Q: What does hybrid DFT (HSE06) give for interstitial N in ferroelectric LiTaO3 (R3c)?
A: The zero-phonon line (ZPL) for electron capture at q = +3 is 3.05 eV, the ⟨ħω⟩ (e⁻ capture, initial q = +3) is 102 meV, the classical nonradiative multiphonon (NMP) barrier for electron capture in charge state +3 is 0.31 eV and the photoluminescence peak energy for radiative recombination of a conduction-band electron with the defect in charge state +3 is 1.43 eV.

Q: What does r2SCAN with HSE06 band edges give for a silicon monovacancy in ordered Ge$_{0.5}$Si$_{0.5}$S$_2$ (I-4) (remark: further charges may be stable)?
A: The zero-phonon line (ZPL) for electron capture at q = +2 is 2.37 eV, the relaxation energy for electron capture in charge state +2 is 0.64 eV, the photoluminescence peak energy for radiative recombination of a conduction-band electron with the defect in charge state +2 is 1.72 eV and the 300 K emission peak width (FWHM) for capture of a CBM electron by the +2 charge state is 0.45 eV.

Q: What does r2SCAN with HSE06 band edges give for S vacancy in Y3CuGeS7 (P63) (site 6c at 0.1 0.58 0.26) (remark: further charges may be stable)?
A: The zero-phonon line (ZPL) for electron capture at q = +2 is 1.77 eV and the classical nonradiative multiphonon (NMP) barrier for electron capture in charge state +2 is 0.07 eV.

Q: What does r2SCAN with HSE06 band edges give for Rh on Sb's site in RhSbS3 (Pnma)?
A: The zero-phonon line (ZPL) for electron capture at q = 0 is 0.65 eV, the relaxation energy for electron capture in charge state 0 is 0.54 eV, the ⟨ħω⟩ (e⁻ capture, initial q = 0) is 13 meV and the classical nonradiative multiphonon (NMP) barrier for electron capture in charge state 0 is 0.01 eV.

Task: estimate the r2SCAN with HSE06 band edges result for La on In's site in BaLa2In2O7 (P42/mnm).
Answer: zero-phonon line (ZPL) for electron capture at q = +1 3.59 eV, relaxation energy for electron capture in charge state +1 1.07 eV, ⟨ħω⟩ (e⁻ capture, initial q = +1) 50 meV, lower limit of the Huang-Rhys parameter for electron capture at q = +1 21.2, classical nonradiative multiphonon (NMP) barrier for electron capture in charge state +1 1.49 eV and photoluminescence peak energy for radiative recombination of a conduction-band electron with the defect in charge state +1 2.52 eV

Q: What does r2SCAN with HSE06 band edges give for a nitrogen-for-oxygen substitution in Ta$_2$Ca$_4$O$_9$ (P2$_1$/c) (reduced coordinates (0.48, 0.21, 0.22), position 4e) (remark: further charges may be stable)?
A: The zero-phonon line (ZPL) for electron capture at q = 0 is 3.37 eV, the relaxation energy for electron capture in charge state 0 is 1.39 eV, the ⟨ħω⟩ (e⁻ capture, initial q = 0) is 55 meV, the lower limit of the Huang-Rhys parameter for electron capture at q = 0 is 25.2 and the photoluminescence peak energy for radiative recombination of a conduction-band electron with the defect in charge state 0 is 1.98 eV.

Task: estimate the hybrid DFT (HSE06) result for a cadmium-for-boron substitution in hexagonal BN.
Answer: zero-phonon line (ZPL) for electron capture at q = 0 3.07 eV, relaxation energy for electron capture in charge state 0 0.53 eV, ⟨ħω⟩ (e⁻ capture, initial q = 0) 132 meV, classical nonradiative multiphonon (NMP) barrier for electron capture in charge state 0 3.09 eV, photoluminescence peak energy for radiative recombination of a conduction-band electron with the defect in charge state 0 2.55 eV and 300 K emission peak width (FWHM) for capture of a CBM electron by the 0 charge state 0.62 eV

Task: estimate the r2SCAN with HSE06 band edges result for interstitial As in InGa7As8 (F-43m).
Answer: zero-phonon line for hole capture in charge state 0 0.75 eV and reorganisation energy λ for hole capture by a centre of charge 0 0.64 eV

Task: estimate the r2SCAN+rVV10 with HSE06 band edges result for a platinum monovacancy in PtRb$_2$Cl$_6$ (Fm-3m).
Answer: zero-phonon line for hole capture in charge state -1 2.14 eV, reorganisation energy λ for hole capture by a centre of charge -1 0.95 eV, ⟨ħω⟩ (h⁺ capture, initial q = -1) 11 meV, Huang–Rhys factor (lower bound) for hole capture in the -1 charge state 86.0, ΔE$_b$ (classical, nonradiative hole capture, q = -1) 0.37 eV and emission maximum assuming radiative hole capture by a center of charge -1 1.18 eV

Task: estimate the r2SCAN+rVV10 with HSE06 band edges result for a chlorine-for-selenium substitution in TeSe (P1) (Wyck. 1a, frac. coords. 0.5 0.23 0.68) (remark: further charges may be stable).
Answer: zero-phonon line for hole capture in charge state 0 0.64 eV, reorganisation energy λ for hole capture by a centre of charge 0 0.35 eV, ⟨ħω⟩ (h⁺ capture, initial q = 0) 10 meV, Huang–Rhys factor (lower bound) for hole capture in the 0 charge state 35.1 and ΔE$_b$ (classical, nonradiative hole capture, q = 0) 0.06 eV

Q: What does r2SCAN with HSE06 band edges give for a holmium-for-sodium substitution in UBa$_2$Na$_2$O$_2$S$_4$ (P-1) (remark: further charges may be stable)?
A: The zero-phonon line (ZPL) for electron capture at q = +2 is 1.47 eV, the relaxation energy for electron capture in charge state +2 is 0.42 eV and the photoluminescence peak energy for radiative recombination of a conduction-band electron with the defect in charge state +2 is 1.05 eV.

Q: What does r2SCAN with HSE06 band edges give for a phosphorus-for-nitrogen substitution in VCa$_3$N$_3$ (Cmcm) (8g site at (0.19, 0.62, 0.25))?
A: The zero-phonon line (ZPL) for electron capture at q = +1 is 1.67 eV, the relaxation energy for electron capture in charge state +1 is 0.21 eV, the photoluminescence peak energy for radiative recombination of a conduction-band electron with the defect in charge state +1 is 1.46 eV and the 300 K emission peak width (FWHM) for capture of a CBM electron by the +1 charge state is 0.24 eV.

Task: estimate the r2SCAN with HSE06 band edges result for La vacancy in La3YO6 (R-3).
Answer: zero-phonon line (ZPL) for electron capture at q = -2 3.65 eV, relaxation energy for electron capture in charge state -2 1.19 eV, ⟨ħω⟩ (e⁻ capture, initial q = -2) 44 meV, lower limit of the Huang-Rhys parameter for electron capture at q = -2 27.2, classical nonradiative multiphonon (NMP) barrier for electron capture in charge state -2 1.28 eV and photoluminescence peak energy for radiative recombination of a conduction-band electron with the defect in charge state -2 2.46 eV

Q: What does r2SCAN with HSE06 band edges give for Co on Ga's site in chalcopyrite AgGaSe2 (I-42d)?
A: The zero-phonon line (ZPL) for electron capture at q = 0 is 0.89 eV, the relaxation energy for electron capture in charge state 0 is 0.12 eV, the photoluminescence peak energy for radiative recombination of a conduction-band electron with the defect in charge state 0 is 0.77 eV and the 300 K emission peak width (FWHM) for capture of a CBM electron by the 0 charge state is 0.18 eV.

Q: What does r2SCAN with HSE06 band edges give for an indium monovacancy in InLaSrO$_4$ (Pca2$_1$) (remark: further charges may be stable)?
A: The zero-phonon line (ZPL) for electron capture at q = -2 is 2.80 eV, the relaxation energy for electron capture in charge state -2 is 1.17 eV, the ⟨ħω⟩ (e⁻ capture, initial q = -2) is 49 meV, the lower limit of the Huang-Rhys parameter for electron capture at q = -2 is 23.9, the classical nonradiative multiphonon (NMP) barrier for electron capture in charge state -2 is 0.57 eV and the photoluminescence peak energy for radiative recombination of a conduction-band electron with the defect in charge state -2 is 1.63 eV.

Task: estimate the r2SCAN with HSE06 band edges result for a niobium-for-tungsten substitution in β-WLa$_2$O$_6$ (Wyck. 4a, frac. coords. 0.05 0.73 0.82).
Answer: zero-phonon line (ZPL) for electron capture at q = 0 3.73 eV, relaxation energy for electron capture in charge state 0 1.24 eV, ⟨ħω⟩ (e⁻ capture, initial q = 0) 49 meV, lower limit of the Huang-Rhys parameter for electron capture at q = 0 25.1 and photoluminescence peak energy for radiative recombination of a conduction-band electron with the defect in charge state 0 2.48 eV